hybrid DFT (HSE06) predicts that RhAl$_7$ [P4/mmm, #123] has a unit cell volume (Z = 1) of 122.1 Å³.